Compound & Symmetry & Case & Method & Theoretical band gap E$_{g}$ in the photovoltaic cell [eV] \\
\hline
orthorhombic Zn$_{2}$SeS & Pna2$_{1}$ & light: 405, lifetime: 1, gap: HSE06, bands: semilocal & HSE06, with r²SCAN's spin-orbit correction & 2.91 \\
AgBe2InTe4 & I-4 & light: sun, lifetime: 1, gap: HSE06, bands: semilocal & HSE06, with r²SCAN's spin-orbit correction & 1.41 \\